DFT results

Q: What does r2SCAN+rVV10 with HSE06 band edges give for the Cu_Hg defect in AlCuHg2Se4 (I-4, No. 82) (Wyckoff site 2b, x = 0, y = 0, z = 0.5, growth conditions minimizing the defect formation energy)?
A: The formation energy at the VBM for charge state 0 is 0.61 eV and the formation energy at the VBM for charge state -1 is 0.71 eV.

Task: estimate the r²SCAN result for VFe2Pd6 (C2/m).
Answer: local magnetic moment on V -1.92 Bohr magnetons and local magnetic moment on Fe 3.39 Bohr magnetons

Task: estimate the rVV10 result for β-SrBr2 (Fm-3m).
Answer: lowest zone-centre optic mode frequency (negative when imaginary) 108.9 cm⁻¹

Task: estimate the r²SCAN result for GeTi2 (Pnma, No. 62).
Answer: G 73 GPa and Young modulus 184 GPa

Task: estimate the r²SCAN result for Au4BaIn (C2/m, No. 12).
Answer: 400–700 nm absorption cross section per volume of a sphere in water in the small-particle limit 26 μm²/μm³ and 700–1350 nm absorption cross section per volume of a sphere in water in the small-particle limit 4.4 μm²/μm³

Task: estimate the PET-MAD-S 1.6 (machine-learned potential) result for Pt3Ag2Cu (P-3m1).
Answer: elastic tensor component C44 28.89 GPa, ν_VRH 0.357, speed of sound (longitudinal, polycrystalline) 3.934 km/s, aggregate shear-wave velocity VS 1.857 km/s and Debye temperature derived from elastic moduli 250.7 K

Task: estimate the r²SCAN result for Ag3TiZn12 (P4/mmm, No. 123).
Answer: interband part of Im ε(ω) at a photon energy of 3 eV 9.6 and interband part of Im ε(ω) at a photon energy of 5 eV 4.0

Task: estimate the r2SCAN+U + SOC result for holes in AlWO4 (C2/m) (remark: The holes are so heavy that they may hop rather than move in bands, which the calculation assumes).
Answer: S (600 K, doping 1e+18 cm⁻³) 835 uV/K, S (600 K, doping 1e+19 cm⁻³) 636 uV/K, S (600 K, doping 1e+20 cm⁻³) 438 uV/K and S (600 K, doping 1e+21 cm⁻³) 235 uV/K

Task: estimate the r2SCAN+rVV10 result for K3NaSe4 (Immm, No. 71).
Answer: electron effective mass me* along the b direction 0.13 m_e and a-axis electron effective mass 2.0 m_e

Q: What does r2SCAN+rVV10 give for a (130)-oriented surface of As2Rb2Si (Ibam, No. 72) (terminated by Rb over As and As)?
A: The empty surface state depth below EC is 0.17 eV and the direction-averaged surface stress (tensile positive) is 0.2 N/m.

Task: estimate the r²SCAN result for CuGaPPd4 (P4/mmm, No. 123).
Answer: K0 174 GPa

Q: What does r²SCAN give for Mn5Co6Si (Immm)?
A: The number of 3d electrons per manganese atom in filled states is 5.8, the DOS-weighted average of E − EF over occupied Mn 3d states is -2.21 eV, the number of 3d electrons per cobalt atom in filled states is 7.9, the DOS-weighted average of E − EF over occupied Co 3d states is -1.94 eV, the number of 3p electrons per silicon atom in filled states is 3.2 and the DOS-weighted average of E − EF over occupied Si 3p states is -4.46 eV.

Task: estimate the r²SCAN result for the (001) surface of La3CS2 (Fddd) (ending in half a plane of La2S2 over S, C, 2 La, 2 La, C, S and La2S2).
Answer: γ_surf 1.10 J m-2

Q: What does r2SCAN + SOC give for CaFeNbO6Sr (F-43m, No. 216)?
A: The MAE per unit volume is -0.067 MJ/m³ and the magnetocrystalline anisotropy energy is -0.052 meV per magnetic atom.

Q: What does r²SCAN give for CaCrO4·H2O (Pbca, No. 61)?
A: The density is 2.84 g/cm^3, the energy relative to competing phases is 8 meV/atom and the E_coh per atom is 4.74 eV per atom.
In the lab, it shows a density of 2.79 g/cm³.

Task: estimate the r²SCAN result for AsO6SbSr (P312, No. 149).
Answer: electron DOS mass mde 0.44 m_e, effective density of states in the conduction band at 300 K 7.4e+18 per cm³, spacing of the two lowest CBs 2.34 eV, hole mass 7.2 m_e, hole DOS mass mdh 13 m_e and effective density of states in the valence band at 300 K 1.2e+21 per cm³

Task: estimate the r²SCAN result for IrPt31S32 (Immm, No. 71).
Answer: largest atomic magnetic moment 0.47 Bohr magnetons, spontaneous magnetization 0.00 T and lowest energy among non-FM spin configurations, referenced to FM -5 meV per magnetic atom

Q: What does r2SCAN+rVV10 give for SbSrZn (C2/m, No. 12)?
A: The ΔE(VB1–VB2) is 0.55 eV.

Q: What does r²SCAN give for FeNb4Ru5 (C2/m, No. 12)?
A: The resistivity–mean free path product along the worst axis is 29.6 ×10⁻¹⁶ Ω m² and the current spin polarization is -3 %.

Task: estimate the vdW-DF result for BaCdSe4Ti (P21/m, No. 11) (remark: doubtful: it includes the strain energy of another functional's geometry).
Answer: formation energy from the elements -1.27 eV per atom

Task: estimate the r2SCAN+rVV10 result for GeTe4U (Cmc21, No. 36).
Answer: volume 32.3 A^3/atom

Task: estimate the r2SCAN+rVV10 result for cubic Cu(100) deposited on cubic Ge(100).
Answer: shortest interatomic distance across the interface 2.36 Å and potential step due to the interface dipole 0.0779 eV

Q: What does r2SCAN+rVV10 give for Cs3La2Se6Tb (C2/m, No. 12)?
A: The average Cs Bader charge is 0.77 e, the average La Bader charge is 1.86 e, the average Tb Bader charge is 1.90 e and the average Se Bader charge is -1.32 e.

Q: What does r²SCAN give for MgRhGa (P-62m)?
A: The resistivity–mean free path product along the worst axis is 13.4 ×10⁻¹⁶ Ω m².